With r2SCAN meta-GGA, we obtain for BaPt2CuZn4 (R-3m) an Im ε_inter at ħω = 0.5 eV of 82, an Im ε_inter at ħω = 0.75 eV of 75, an Im ε_inter at ħω = 1 eV of 45, an Im ε_inter at ħω = 1.25 eV of 30, an Im ε_inter at ħω = 1.5 eV of 24 and an Im ε_inter at ħω = 2 eV of 13.

Calculations on trigonal Bi₃Pt₂Te (P3̄m1) with r2SCAN+rVV10 yield an Im ε_inter at ħω = 0.5 eV of 115, an Im ε_inter at ħω = 0.75 eV of 58, an Im ε_inter at ħω = 1 eV of 42, an Im ε_inter at ħω = 1.25 eV of 29, an Im ε_inter at ħω = 1.5 eV of 24 and an Im ε_inter at ħω = 2 eV of 20.

Calculations on Mg5In5Ga2 (C2/m) with r2SCAN meta-GGA yield an Im ε_inter at ħω = 0.5 eV of 206, an Im ε_inter at ħω = 0.75 eV of 117, an Im ε_inter at ħω = 1 eV of 73, an Im ε_inter at ħω = 1.25 eV of 54, an Im ε_inter at ħω = 1.5 eV of 39 and an Im ε_inter at ħω = 2 eV of 19.

Calculations on rhombohedral Ru₃MnY₂ (R3̄m) with r2SCAN meta-GGA yield an Im ε_inter at ħω = 0.5 eV of 72, an Im ε_inter at ħω = 0.75 eV of 64, an Im ε_inter at ħω = 1 eV of 55, an Im ε_inter at ħω = 1.25 eV of 46, an Im ε_inter at ħω = 1.5 eV of 42 and an Im ε_inter at ħω = 2 eV of 26.

With r2SCAN meta-GGA, we obtain for orthorhombic PtLa (Cmcm) an Im ε_inter at ħω = 0.5 eV of 30, an Im ε_inter at ħω = 0.75 eV of 18, an Im ε_inter at ħω = 1 eV of 13, an Im ε_inter at ħω = 1.25 eV of 9.4, an Im ε_inter at ħω = 1.5 eV of 7.6 and an Im ε_inter at ħω = 2 eV of 12.

Calculations on rhombohedral SnGa₈In₃ (R3m) with r2SCAN meta-GGA yield an Im ε_inter at ħω = 3 eV of 4.6 and an Im ε_inter at ħω = 5 eV of 1.0.

With r2SCAN meta-GGA, we obtain for cubic Au₄PdLa (F4̄3m) an Im ε_inter at ħω = 0.5 eV of 53, an Im ε_inter at ħω = 0.75 eV of 37, an Im ε_inter at ħω = 1 eV of 30, an Im ε_inter at ħω = 1.25 eV of 27, an Im ε_inter at ħω = 1.5 eV of 24 and an Im ε_inter at ħω = 2 eV of 16.

Calculations on hexagonal TiSb (P6₃/mmc) with r2SCAN meta-GGA yield an Im ε_inter at ħω = 3 eV of 18 and an Im ε_inter at ħω = 5 eV of 9.0.

With r2SCAN meta-GGA, we obtain for TaCo2Zn (Fm-3m) an Im ε_inter at ħω = 3 eV of 22 and an Im ε_inter at ħω = 5 eV of 8.6.

With r2SCAN meta-GGA, we obtain for tetragonal Bi₂Au₂Ag (P4/mbm) an Im ε_inter at ħω = 3 eV of 15 and an Im ε_inter at ħω = 5 eV of 5.5.

Calculations on monoclinic Hf₅Sb (C2/m) with r2SCAN meta-GGA yield an Im ε_inter at ħω = 3 eV of 16 and an Im ε_inter at ħω = 5 eV of 9.5.

With r2SCAN meta-GGA, we obtain for MoPd4 (I4/m) an Im ε_inter at ħω = 0.5 eV of 66, an Im ε_inter at ħω = 0.75 eV of 65, an Im ε_inter at ħω = 1 eV of 55, an Im ε_inter at ħω = 1.25 eV of 45, an Im ε_inter at ħω = 1.5 eV of 47 and an Im ε_inter at ħω = 2 eV of 61.